DFT results

formula	space group	functional	result
α-B$_{2}$O$_{3}$	-	r²SCAN	conventional cell volume 137.2 Å³; number of formula units Z 3
V$_{4}$PbO$_{8}$ (vanadium lead oxide)	C2/m	PBE+U	conventional cell volume (26 atoms) 379.1 Å³
intermetallic MgAg	R$\bar{3}$m	SevenNet-l3i5 (machine-learned potential)	conventional cell volume (hexagonal axes, 6 atoms) 114.0 Å³
InGa$_{2}$P$_{2}$As	Imm2	r²SCAN	conventional cell volume 273.0 Å³; number of formula units Z 2
VTiC$_{2}$ (vanadium titanium carbide)	P4/mmm	PBE	conventional cell volume (4 atoms) 38.35 Å³
Sr$_{3}$CaO$_{4}$ (strontium calcium oxide)	I4/mmm	r²SCAN	conventional cell volume 261.6 Å³; number of formula units Z 2
ThVB$_{2}$ (thorium vanadium boride)	Pnma	r²SCAN	conventional cell volume (Z = 4) 226.2 Å³
Li$_{2}$SrSe$_{2}$ (lithium strontium selenide)	P$\bar{3}$m1	HSE06	conventional cell volume (5 atoms) 115.4 Å³